First-principles data

At the revPBE+D3 level, Li2MoO4 (R-3) shows a volume of the conventional unit cell (hexagonal axes) of 1700 Å³, a number of formula units Z of 18 and a volume per atom of 13.49 Å³.

According to revPBE, UB<sub>4</sub> (P4/mbm, No. 127) has a unit cell volume of 198.6 Å³ and a number of atoms in the cell of 20.

According to SevenNet-0 (machine-learned potential), thortveitite-type In<sub>2</sub>Si<sub>2</sub>O<sub>7</sub> has a unit cell volume of 273.3 Å³, a number of formula units Z of 2 and a volume per atom of 12.42 Å³.

At the PET-MAD-S 1.6 (machine-learned potential) level, rock-salt ScAs (Fm-3m, No. 225) shows a unit cell volume of 165.0 Å³ and a number of formula units Z of 4.

At the MACE-MPA-0 (machine-learned potential) level, Cu<sub>4</sub>OSe (P-43m, No. 215) shows a conventional cell volume (6 atoms) of 106.4 Å³.

According to HSE06, Lu2ScInO (P4/mmm) has a volume of the conventional unit cell (5 atoms) of 96.84 Å³.

According to PBE, ZrTi<sub>2</sub>GeO<sub>8</sub> (P2, No. 3) has a cell volume of 146.8 Å³ and a number of atoms in the cell of 12.

According to r2SCAN, KCdClF2 (P4/mmm) has a cell volume V (Z = 1) of 101.6 Å³.